DFT results

formula	space group	method	logarithmic mean energy of the phonons that couple [meV]	London penetration depth without defects [nm]	coherence length without defects [nm]	spread of the superconducting gap over the Fermi surface [%]	product of λ and the phonons' mean square energy [meV²]
In1 Nb2 Zr2	P4/nmm	PBEsol	12.0	63	35	57	227